Mg₁₄NiCrO₁₆ (Pmmm); r2SCAN+U; elastic tensor component C11: 303 GPa; elastic tensor component C12: 108 GPa; elastic tensor component C13: 108 GPa; elastic tensor component C22: 323 GPa; elastic tensor component C23: 90.0 GPa; elastic tensor component C33: 282 GPa
ScIrGa₄Al (P4/mmm); r2SCAN meta-GGA; elastic tensor component C11: 198 GPa; elastic tensor component C12: 39.6 GPa; elastic tensor component C13: 83.7 GPa; elastic tensor component C33: 183 GPa; elastic tensor component C44: 56.2 GPa; elastic tensor component C66: 30.7 GPa
C₇H₁₀B₂O₅ (P-1); r2SCAN+rVV10; elastic tensor component C44: 11.2 GPa; elastic tensor component C55: 12.8 GPa; elastic tensor component C66: 8.4 GPa; elastic tensor component C14: 3.5 GPa; elastic tensor component C15: 12.5 GPa; elastic tensor component C16: 4.0 GPa
wurtzite-stannite Cu₂CdSiSe₄; r2SCAN meta-GGA; elastic tensor component C44: 21.4 GPa; elastic tensor component C55: 22.7 GPa; elastic tensor component C66: 24.4 GPa